First-principles data

formula & space group & functional & result \\
\hline
orthorhombic Cd$_3$STe$_2$ & No. 44 & r2SCAN & unit cell volume 379.6 Å³; number of atoms in the cell 12 \\
tetragonal CoIrRu$_2$ & No. 139 & PBE & unit cell volume 105.4 Å³; number of formula units Z 2; volume per atom 13.18 Å³ \\
MgHgTe2 & P-4m2 & SG4 & volume of the unit cell (4 atoms) 135.5 Å³; volume per atom 33.87 Å³ \\
monoclinic Cu$_2$N$_3$RhSr & No. 6 & r2SCAN & unit cell volume 347.8 Å³; number of atoms in the cell 21 \\
Na2CO3 & C2/m & r2SCAN & unit cell volume 267.4 Å³; number of atoms in the cell 24 \\
orthorhombic AsF$_5$KORb & No. 44 & HSE06 & volume of the conventional unit cell 309.7 Å³; number of formula units Z 2 \\
tetragonal AgMg$_4$Sr$_5$ & No. 123 & r2SCAN & unit-cell volume 352.9 Å³; number of formula units Z 1; volume per atom 35.29 Å³ \\
Au2Cu & P-3m1 & AM05 & cell volume 45.93 Å³; number of formula units Z 1 \\
HfNb2Ti3N6 & P312 & r2SCAN-L & conventional cell volume 127.6 Å³; number of atoms in the cell 12; volume per atom 10.64 Å³ \\
hexagonal C$_2$InTa & No. 186 & PBEsol & volume of the conventional unit cell (8 atoms) 122.1 Å³ \\
orthorhombic C$_2$HfSiTi$_3$ & No. 63 & PET-MAD-S 1.6 (machine-learned potential) & cell volume 373.5 Å³; number of formula units Z 4 \\
monoclinic Ag$_6$CsRbS$_4$ & No. 12 & HSE06 & unit cell volume 784.2 Å³; number of formula units Z 2; volume per atom 32.68 Å³ \\
tetragonal RbSnTe$_2$ & No. 140 & PET-OMat-S (machine-learned potential) & unit cell volume 630.0 Å³; number of atoms in the cell 16; volume per atom 39.38 Å³ \\
tetragonal V$_7$W & No. 139 & r2SCAN & volume of the unit cell 217.4 Å³; number of formula units Z 2; volume per atom 13.59 Å³ \\
tetragonal BiRbZn & No. 129 & r2SCAN & volume of the unit cell 198.9 Å³; number of formula units Z 2 \\
GaAl3SbAs3 & R3m & PBEsol & unit cell volume (hexagonal axes) 581.3 Å³; number of formula units Z 3 \\